BiPtAlO6 [P-31c]
functional: DFT-r2SCAN
states at the Fermi level: 0.063 per eV per atom

SrFeIrAs2 [I-4m2]
functional: DFT-r2SCAN
states at the Fermi level: 0.63 per eV per atom

La2RhGa [P21/m]
functional: DFT-r2SCAN
states at the Fermi level: 0.74 per eV per atom

Cs2IrI2Cl4 [I4/mmm]
functional: r2SCAN+rVV10
states at the Fermi level: 0.51 per eV per atom

BaNi6Ga4 [P-6m2]
functional: DFT-r2SCAN
states at the Fermi level: 0.56 per eV per atom

Sc4NiPt3 [Pmmm]
functional: DFT-r2SCAN
states at the Fermi level: 0.60 per eV per atom

PtAgIn4 [P4/mmm]
functional: DFT-r2SCAN
states at the Fermi level: 0.33 per eV per atom

Sc4Zn3Al [R-3m]
functional: DFT-r2SCAN
states at the Fermi level: 0.70 per eV per atom

Ba5La3Te8 [R-3m]
functional: r2SCAN+rVV10
states at the Fermi level: 0.44 per eV per atom

HfZr3N [Cm]
functional: DFT-r2SCAN
states at the Fermi level: 0.41 per eV per atom

SrRu2Al10 [Cmcm]
functional: DFT-r2SCAN
states at the Fermi level: 0.33 per eV per atom

ScFeRhIr [F-43m]
functional: DFT-r2SCAN
states at the Fermi level: 0.36 per eV per atom

Co5Al [Cmmm]
functional: DFT-r2SCAN
states at the Fermi level: 0.60 per eV per atom

Zr4BiAs2P [P-6m2]
functional: DFT-r2SCAN
states at the Fermi level: 0.26 per eV per atom

La3Mg2Ga [Cmmm]
functional: DFT-r2SCAN
states at the Fermi level: 0.99 per eV per atom

Pd8InTe2 [C2/m]
functional: DFT-r2SCAN
states at the Fermi level: 0.37 per eV per atom

Ca2PtAu2 [C2/m]
functional: DFT-r2SCAN
states at the Fermi level: 0.28 per eV per atom

HfPt12In3 [P4/mmm]
functional: DFT-r2SCAN
states at the Fermi level: 0.66 per eV per atom

Mn3GaC2 [P63/mmc]
functional: DFT-r2SCAN
states at the Fermi level: 0.19 per eV per atom

Sn4AsSeS2 [P2/m]
functional: r2SCAN+rVV10
states at the Fermi level: 0.31 per eV per atom

SrPd [Cmcm]
functional: DFT-r2SCAN
states at the Fermi level: 0.24 per eV per atom

Ca4CuAuN2 [Amm2]
functional: DFT-r2SCAN
states at the Fermi level: 0.082 per eV per atom

FeNi6Zn5 [Cmmm]
functional: DFT-r2SCAN
states at the Fermi level: 0.35 per eV per atom

VIrPd2 [Ama2]
functional: DFT-r2SCAN
states at the Fermi level: 0.89 per eV per atom

NiZn8Ga2 [C2/m]
functional: DFT-r2SCAN
states at the Fermi level: 0.23 per eV per atom

Cu3Au12Zn [P4/mmm]
functional: DFT-r2SCAN
states at the Fermi level: 0.28 per eV per atom

NiRh6Ir2 [P-1]
functional: DFT-r2SCAN
states at the Fermi level: 1.30 per eV per atom

Ca2IrPdN [P4/mmm]
functional: DFT-r2SCAN
states at the Fermi level: 0.32 per eV per atom

ScCu5Al2 [P4/mmm]
functional: DFT-r2SCAN
states at the Fermi level: 0.33 per eV per atom

Mn2NiAl [I-4m2]
functional: DFT-r2SCAN
states at the Fermi level: 0.35 per eV per atom

MgTi [Cmme]
functional: DFT-r2SCAN
states at the Fermi level: 0.50 per eV per atom

ThIrBC [P4/nmm]
functional: DFT-r2SCAN
states at the Fermi level: 0.23 per eV per atom